Calculated properties

1. Cs<sub>2</sub>PbHf<sub>2</sub>O<sub>6</sub> (space group R3): r2SCAN meta-GGA unit cell volume (hexagonal axes, Z = 3) 642.8 Å³, volume per atom 19.48 Å³